* Ba$_{2}$IrZn$_{2}$ in C2/m: r2SCAN Ba 5p orbital occupancy per atom 6.0, band center ε_5p − E$_{F}$ of occupied Ba states -13.91 eV, Ir 5d orbital occupancy per atom 8.8, band center ε_5d − E$_{F}$ of occupied Ir states -1.93 eV, Zn 3d orbital occupancy per atom 10, band center ε_3d − E$_{F}$ of occupied Zn states -7.32 eV
* AgGaCl3Br in P1, +2% uniaxial strain along [100]: HISS computed smallest valence-to-conduction band gap at the same k-point 5.489 eV
* A15 Ta$_{3}$Ge: SevenNet-l3i5 (machine-learned potential) volume per atom 17.2 Å³ per atom
* δ-NbN(100)/tetragonal Zn$_{3}$P$_{2}$(001): r²SCAN+rVV10 minimum interfacial distance 2.16 Å, interface dipole Δ -1.17 eV
* Cd2GeSe4 in I-42m: r²SCAN+rVV10 shear modulus G 13 GPa, Young modulus 34 GPa
* Mn$_{5}$Te$_{8}$ in C2/m: r²SCAN+rVV10 Mn-site μ$_{spin}$ magnitude (incl. SOC) 4.00 μB, Te-site μ$_{spin}$ magnitude (incl. SOC) 0.15 μB, net μ$_{spin}$ (SOC) 19.24 μB per formula unit
* LiTc2Br8 in P1: r²SCAN+rVV10 shortest Tc–Br bond length 2.45 Å, shortest Li–Br bond length 2.56 Å
* Tl$_{2}$Ag$_{7}$Zn$_{16}$Al$_{7}$Te$_{32}$ in Cm: r2SCAN shear modulus G 19 GPa, Young modulus 51 GPa